Calculated properties

We ran DFT (r2SCAN) on Y3CuN (Cmcm) and found that its electrons per atom (filled shells, Y 4d) is 1.9, its band centre from the Fermi level (filled shells, Y 4d) is -1.80 eV, its electrons per atom (filled shells, Cu 3d) is 9.7, its band centre from the Fermi level (filled shells, Cu 3d) is -3.05 eV, its electrons per atom (filled shells, N 2p) is 4.2 and its band centre from the Fermi level (filled shells, N 2p) is -3.35 eV.
When Tl3Mg2VF9 (P-3m1) is calculated with r²SCAN+U, the electrons per atom (filled shells, Tl 6s) is 1.9, the band centre from the valence band top (filled shells, Tl 6s) is -4.43 eV, the electrons per atom (filled shells, Tl 6p) is 0.5, the band centre from the valence band top (filled shells, Tl 6p) is -6.07 eV, the electrons per atom (filled shells, V 3d) is 3.4 and the band centre from the valence band top (filled shells, V 3d) is -0.66 eV.
We ran DFT (r2SCAN) on ZrCuSn (Pnma) and found that its electrons per atom (filled shells, Sn 5p) is 3.2 and its band centre from the Fermi level (filled shells, Sn 5p) is -3.28 eV.
When Au4InSn3 (P2/c) is calculated with DFT (r2SCAN), the electrons per atom (filled shells, Au 5d) is 9.6, the band centre from the Fermi level (filled shells, Au 5d) is -4.85 eV, the electrons per atom (filled shells, In 5s) is 1.5, the band centre from the Fermi level (filled shells, In 5s) is -5.16 eV, the electrons per atom (filled shells, In 5p) is 1.9 and the band centre from the Fermi level (filled shells, In 5p) is -3.72 eV.
When Zr6PdN (P-1) is calculated with DFT (r2SCAN), the electrons per atom (filled shells, Zr 4d) is 2.9, the band centre from the Fermi level (filled shells, Zr 4d) is -1.71 eV, the electrons per atom (filled shells, Pd 4d) is 9.2, the band centre from the Fermi level (filled shells, Pd 4d) is -3.81 eV, the electrons per atom (filled shells, N 2p) is 4.1 and the band centre from the Fermi level (filled shells, N 2p) is -5.03 eV.
We ran DFT (r2SCAN) on CaMnFeGe2 (I-4m2) and found that its electrons per atom (filled shells, Ge 4p) is 3.6 and its band centre from the Fermi level (filled shells, Ge 4p) is -2.96 eV.
We ran DFT (r2SCAN) on YAgZn (P63/mmc) and found that its electrons per atom (filled shells, Y 4d) is 2.3, its band centre from the Fermi level (filled shells, Y 4d) is -1.97 eV, its electrons per atom (filled shells, Ag 4d) is 9.8, its band centre from the Fermi level (filled shells, Ag 4d) is -5.20 eV, its electrons per atom (filled shells, Zn 3d) is 10 and its band centre from the Fermi level (filled shells, Zn 3d) is -7.31 eV.
We ran DFT (r2SCAN) on Sr2MgMoO6 (C2/m) and found that its electrons per atom (filled shells, Mo 4d) is 3.3, its band centre from the valence band top (filled shells, Mo 4d) is -4.22 eV, its electrons per atom (filled shells, O 2p) is 5.1 and its band centre from the valence band top (filled shells, O 2p) is -2.02 eV.